DFT results

monoclinic In2ZnAt4 (P2_1) / r²SCAN+rVV10 / conventional cell volume 563.1 Å³ / number of formula units Z 2
rock-salt LaSb / r2SCAN / unit cell volume (Z = 4) 282.4 Å³ / volume per atom 35.30 Å³
tetragonal Pd6TaSc (P4/mmm) / SevenNet-0 (machine-learned potential) / volume of the unit cell 126.6 Å³ / number of atoms in the cell 8
cubic Ru2NbSc (Fm-3m) / r2SCAN / unit cell volume (16 atoms) 254.6 Å³
rhombohedral Ga3CuHf2 (R-3m) / r2SCAN / cell volume V (hexagonal axes, Z = 3) 287.8 Å³
rhombohedral HfZn2O4 (R-3) / HSE06 / unit cell volume (hexagonal axes, 126 atoms) 1683 Å³
B1 AlN / SCAN / cell volume V (8 atoms) 65.83 Å³ / volume per atom 8.229 Å³
monoclinic C14H15N3OS (P2_1) / r²SCAN+rVV10 / volume of the unit cell (Z = 2) 615.4 Å³